When the (11-3) surface of Tb6IrBr10 (P-1) (ending in 4 Br (out of Tb4IrBr10) over Tb, Tb4IrBr6 (out of Tb4IrBr10) and Tb) is calculated with r2SCAN+rVV10, the vacuum work function is 3.89 eV.
When the (001) face of tetragonal CaYAgZn (P4mm, no. 99) (terminated by half a plane of Ca, with Ag beneath) is calculated with r2SCAN, the vacuum work function is 2.22 eV.
We ran r2SCAN on the (110) face of tetragonal SrMg4Ge2 (P42/mnm, no. 136) (terminated by 2 Mg, with Mg2Ge beneath) and found that its vacuum work function is 3.30 eV.
We ran r2SCAN on the (0001) surface of Cr2Te3 (P-31c) (ending in half a plane of Cr over 3 Te) and found that its vacuum work function is 4.68 eV.